K<sub>4</sub>Na<sub>2</sub>O<sub>6</sub>Te (P2<sub>1</sub>/c) was studied in r2SCAN, where its unit cell volume equals 399.1 Å³ and its number of formula units Z equals 2. Within r2SCAN, Gd2NiP2 (P63/mmc) is found to have a cell volume V of 196.3 Å³, a number of atoms in the cell of 10 and a volume per atom of 19.63 Å³. In6N5P (Cm) was studied in PBEsol+D3, where its cell volume (Z = 2) equals 406.1 Å³. Within r²SCAN+U, Ni1 O4 Tc1 Zn1 (Imm2) is found to have a cell volume (28 atoms) of 301.0 Å³. CdCoF<sub>6</sub>Tl<sub>2</sub> (P2/m) was studied in r²SCAN+U, where its cell volume V equals 155.9 Å³ and its number of formula units Z equals 1. Ga<sub>2</sub>Mg<sub>3</sub>Y<sub>3</sub>Zn (P-62m) was studied in r2SCAN, where its conventional cell volume (Z = 1) equals 202.0 Å³. Within optB88-vdW, As<sub>2</sub>Si<sub>2</sub>TaV (P4mm) is found to have a volume of the conventional unit cell (6 atoms) of 94.09 Å³. F<sub>34</sub>Fe<sub>7</sub>Sn<sub>7</sub> (C2/m) was studied in HSE06 (remark: not the ground state), where its conventional cell volume (Z = 2) equals 1406 Å³.